DFT results

ordered Cs$_{0.2}$Rb$_{0.8}$F (R$\bar{3}$m) / r²SCAN+rVV10 / calculated band gap 6.3 eV
AgAuS (Fddd), +2.4% biaxial strain in the (001) plane / GGA-PBEsol (remark: doubtful: the gap is so narrow that the bands may be crossed or inverted) / calculated band gap 0.1 eV
Pb$_4$AlSb$_3$O$_{13}$ (R3m) / DD-r²SCANH with spin-orbit coupling / calculated band gap 2.7 eV
Na$_3$VO$_4$ (Pmn2$_1$) / HSE / calculated band gap 5.8 eV